Computed values

crystal	space group	system	functional	remark	result	experimental value
monoclinic thallium magnesium uranium selenide (Tl2Mg2USe6)	C2/m	-	r²SCAN+rVV10	-	average QTAIM charge of Tl 0.60 e; average QTAIM charge of Mg 1.68 e; average QTAIM charge of U 1.99 e; average QTAIM charge of Se -1.09 e	-
Y3Ru3Zn	Cmcm	-	r2SCAN	-	lightness in the CIE L*a*b* color space 79; a* (CIELAB colour) 1; CIELAB b* 3; C*_ab 3	-
87R-carborundum	-	ε_biax = +2.4% in the (0001) plane	r²SCAN+D4	doubtful: the result may have an error that comes from the set-up or the analysis	m_h* (harmonic average over directions) 0.577 mₑ	unstrained SiC (phase not stated): hole mass 1 m_e (mean value)
WMn4Ru	F-43m	-	r2SCAN	-	reflectance at 450 nm 59 %; reflectance at 550 nm 62 %; reflectance at 633 nm 63 %; reflectance at 650 nm 63 %	-
Mg3ZnSn2	Ibam	-	r2SCAN	-	N(E_F) with SOC 0.28 per eV per atom	-
Cs2LiAlCl6	P-3m1	-	r2SCAN	-	m_h* (harmonic average over directions) 2.214 mₑ	-
monoclinic BSe3Tl3	P21/m	native Tl interstitial, Δμ at the growth limit of lowest defect ΔH_f	r²SCAN+rVV10 with HSE06 band edges	-	formation energy for E_F in the middle of the band gap 1.42 eV	-
hexagonal lanthanum copper tin selenide (La3CuSnSe7)	P63	Mg replacing Cu	HSE06	-	donor level (+/0) above E_v 2.15 eV; donor level (+/0) below E_c 0.03 eV	-
hexagonal GdPdAl intermetallic	P-62m	-	r2SCAN	metallic, and in good metals electrons carry most of the heat	ratio of bulk to shear moduli (K/G) 2.76; compressional wave velocity 4.25 km/s; transverse speed of sound 2.10 km/s; Debye-averaged speed of sound 2.36 km/s; θ_D 258 K; amorphous limit of the lattice thermal conductivity 0.63 W/(m·K)	-
cubic calcium iron titanium oxide (CaFe3Ti4O12)	Im-3	-	r²SCAN+U	-	G 113 GPa; E 288 GPa; Poisson's ratio 0.28; crystal density 4.69 g/cc; K 217 GPa; universal elastic anisotropy (A_U) 0.11	-
γ-titanium monoaluminide	P4/mmm	-	r2SCAN	the magnetic order is undecided	highest magnetic moment on any atom 0.36 μB; μ_0M 0.00 T; modulus of the electron spin polarization P(E_F) 0.00 %; energy advantage of parallel spin alignment over the best alternative arrangement -1 meV per magnetic atom	-
tetragonal ZrNi5Al2 intermetallic	I4/mmm	-	r2SCAN	metallic, and in good metals electrons carry most of the heat	ratio of bulk to shear moduli (K/G) 2.22; compressional wave velocity 6.26 km/s; transverse speed of sound 3.32 km/s; Debye-averaged speed of sound 3.71 km/s; θ_D 478 K; amorphous limit of the lattice thermal conductivity 1.3 W/(m·K)	-
tetragonal strontium copper arsenide (SrCu2As2)	I4/mmm	(101) face, top layer As, then Cu	r2SCAN	-	scalar surface stress ½ Tr f (positive if tensile) 2.1 N/m	-
trigonal lithium barium calcium phosphide (Li2BaCaP2)	P-3m1	calculated at 300 K	r2SCAN	-	lattice thermal conductivity κ_L of an individual 100 nm crystallite along the a axis 1.4 W/(m·K); grain-interior phonon thermal conductivity parallel to b at 100 nm grain size 1.4 W/(m·K); grain-interior phonon thermal conductivity parallel to c at 100 nm grain size 0.79 W/(m·K)	-
indium orthovanadate-V	-	self-trapped electron polaron	r2SCAN	-	self-trapping energy E_ST 0.14 eV; energy level below the conduction band minimum 0.50 eV; energy cost of the lattice distortion 0.36 eV	-
Cd3ZnS4	P-43m	Cd on Zn's site	DD-RSH-CAM	further charges may be stable	transition level (2+/0) above E_v 0.04 eV; transition level (2+/0) below E_c 2.89 eV	-
monoclinic FScSe	C2/m	ε_biax = +2.25% in the (001) plane	r²SCAN+D3(BJ)	-	lowest optical phonon frequency at Γ (imaginary shown as negative) 87.16 cm⁻¹	-
tetragonal lanthanum ruthenium silicide (LaRu2Si2)	I4/mmm	-	r2SCAN	-	cell volume per atom 17.9 Å^3/atom	-
triclinic GeHgS3	P-1	-	r²SCAN+rVV10	-	density-of-states mass of conduction electrons 1.6 mₑ; effective DOS N_c (T = 300 K) 5.3e+19 per cm³; E_CB2 − E_CB1 0.42 eV; hole mass 2.0 mₑ; hole DOS mass m_dh 3.5 mₑ; effective density of states for holes at T = 300 K 1.7e+20 per cm³	-
orthorhombic calcium titanium oxide (CaTi2O4)	Cmcm	-	PBEsol+U	-	static ε_r 17.6	-
CdPtGeO5	C2/c	interstitial H	HSE06	further charges may be stable	transition level (+/-) above E_v 1.70 eV; transition level (+/-) below E_c 0.66 eV	-
orthorhombic barium yttrium silver selenide (BaYAgSe3)	Cmcm	K replacing Ba, Δμ at the growth limit of lowest defect ΔH_f	r²SCAN+rVV10 with HSE06 band edges	-	formation energy for E_F in the middle of the band gap -0.32 eV	-
hexagonal zirconium disulphide (ZrS2)	P63mc	-	r²SCAN + spin-orbit coupling	The undoped crystal's own electrons and holes change the coefficient by 10 μV/K or more up to 10¹⁸ per cm³ at 900 K, and the second set's often at heavier doping and lower temperature too. Those values hang on the gap, and on giving electrons and holes the same relaxation time. r2SCAN usually makes a gap too narrow. HSE06 gives these bands a gap of 1.77 eV	intrinsic a-axis conductivity normalised by the relaxation time τ at 600 K 9.4e-05 ×10¹⁸ per Ω m s; intrinsic a-axis conductivity normalised by the relaxation time τ at 900 K 0.011 ×10¹⁸ per Ω m s; intrinsic σ/τ along c at 600 K 9.4e-05 ×10¹⁸ per Ω m s; intrinsic σ/τ along c at 900 K 0.0087 ×10¹⁸ per Ω m s	-
cubic NiO12Sb3Sr4	Im-3m	-	r²SCAN+U	-	Drude plasma energy ħΩ_p 2.43 eV; Fermi-surface rms average of v_F 5.14 ×10⁵ m/s; product of electrical resistivity ρ and carrier mean free path λ 51.3 ×10⁻¹⁶ Ω m²; spin polarization of the current 14 %	-
Ti3Sn	Cmcm	-1.5% biaxial strain in the (001) plane	PBEsol	-	D(E) averaged from about 0.2 eV below to about 0.2 eV above E_F 0.943 states/eV per atom; strain energy 6.047 meV per atom; mean in-plane stress (negative in compression) -3.882 GPa	-
tetragonal Sr2Ag3ZnIn4 intermetallic	P-4m2	-	r2SCAN	-	unscreened intraband plasma energy 5.34 eV; minimum Drude plasma frequency over polarization directions 4.11 eV; ħω of the lowest plasmon 10.07 eV; quasi-static Q_LSPR (−ε_1/ε_2) at 633 nm 0.94; percentage of solar radiation absorbed by an opaque slab 30 %; visible light transmittance of a 10 nm film 35 %	-
FrCrSe2	R-3m	-	LAK	-	net spin moment 0.75 μB/atom	-
monoclinic calcium lanthanum yttrium telluride (Ca2La3YTe6)	C2/m	-	r²SCAN+rVV10	-	average Bader volume of Ca 14.5 Å³; average Bader volume of La 25.0 Å³; average Bader volume of Y 17.5 Å³; average Bader volume of Te 44.0 Å³	-
cubic InP(110) covered by rhombohedral RbLuSe2(10-14)	-	-	r²SCAN+rVV10	-	ideal work of separation 0.64 J/m²; smallest cross-interface atomic separation 2.72 Å; potential step due to the interface dipole -1.08 eV	-
tetragonal yttrium rhodium indium silicide (Y2Rh5InSi2)	P4/mbm	-	r2SCAN	-	heat of formation -1.01 eV atom⁻¹	-
tetragonal magnesium mercury zinc sulfide (Mg2HgZnS4)	I-42m	Au replacing Zn, 1 out of 5	HSEsol	-	calculated largest gap near E_F 1.465 eV; total magnetization of the cell 1 μB; maximum spin magnetic moment on a single atom 0.291 μB	-
orthorhombic Nb2Pd3 intermetallic	Immm	[010] axis strained uniaxially by +1.5%	WC	-	D(E) averaged from about 0.2 eV below to about 0.2 eV above E_F 0.730 states/eV per atom	-